## Tl$_2$PaU$_2$Se$_6$ (C2/m)
r2SCAN+rVV10 shifted to the HSE06 gap results
static index of refraction (electronic only): 3.08
ε$_∞$: 9.46
n(589 nm): 2.38
Δn(λ → ∞): 0.729
Δn at 589 nm: 0.607
direct absorption edge (α = 1 μm⁻¹): 1.16 eV

## CaFePdAs$_2$ (I-4m2)
r²SCAN results
largest sphere-integrated spin magnetic moment: 2.79 μ_B

## Nb3BN (R-3), spin-orbit: if heavy
isotropic Eliashberg theory in r2SCAN results
isotropic Migdal–Eliashberg critical temperature: 6.7 K

## cubic yttrium oxide, Ca-vacancy pair (Ca$_{Y}$–V$_{Y}$)
r²SCAN results
complex binding energy ((Ca$_{Y}$-V$_{Y}$) (q = -3) formed from Ca$_{Y}$ (q = -1) + V$_{Y}$ (q = -2), isolated defects minus complex): -0.32 eV

## MgMn$_8$V$_3$W$_4$O$_{24}$ (R3)
r2SCAN+U results
remark: the magnetic order is undecided
maximum local magnetic moment: 4.14 μ_B
magnetisation μ$_{0M}$: 0.03 T

## Sr$_2$ZrOsO$_6$ (C2/m)
r²SCAN results
T$_C$: 369 K
T$_{MFA}$: 471 K
asymptotic Curie temperature: 471 K
energy width of the spin-wave spectrum: 170 meV

## HfTaNbWC$_4$ (Cm), uniaxial strain ∥ [001]: -0.5%
r²SCAN results
a-axis length: 10.51 Å
lattice parameter b: 3.168 Å
c-axis lattice parameter: 5.458 Å
ρ$_{calc}$: 12.69 g cm⁻³
nearest-neighbor distance averaged over all atoms: 2.207 Å
smallest first-neighbour distance of tantalum: 2.207 Å

## RbC4N5 (P21/c)
r²SCAN results
energy above the hull (EAH): 294 meV/atom
atomisation energy per atom: 5.37 eV per atom
ρ$_{calc}$: 1.96 g cm⁻³